DFT results

orthorhombic Rb2PdS2 (Immm, No. 71) was studied in AM05, where its cell volume equals 262.4 Å³ and its number of formula units Z equals 2.

monoclinic GeSiN2O (Cm, No. 8) was studied in PET-MAD-S 1.6+D3(BJ) (machine-learned potential), where its cell volume (Z = 4) equals 251.6 Å³ and its volume per atom equals 12.58 Å³.

Within r2SCAN+rVV10, tetragonal indium(II) oxide (InO) (I4/mmm, No. 139) is found to have a cell volume (8 atoms) of 144.2 Å³.

monoclinic vanadyl arsenate (VO(AsO4)) (P2_1/c, No. 14) was studied in r2SCAN+rVV10, where its cell volume (Z = 4) equals 328.4 Å³ and its volume per atom equals 11.73 Å³.

orthorhombic HfWZr2C4 (Pmmm, No. 47) was studied in PET-OMat-S (machine-learned potential), where its cell volume (8 atoms) equals 96.98 Å³ and its volume per atom equals 12.12 Å³.

ZrW24Mo7 (Fm-3m) was studied in r2SCAN, where its cell volume (Z = 4) equals 2047 Å³ and its volume per atom equals 15.99 Å³.

Within r2SCAN+U, hexagonal PuO(CO3) (P6_3/mmc, No. 194) is found to have a cell volume (Z = 2) of 179.2 Å³.

Within HSE06, hexagonal aluminium (Al) (P6/mmm, No. 191) is found to have a cell volume of 50.95 Å³, a number of atoms in the cell of 3 and a volume per atom of 16.98 Å³.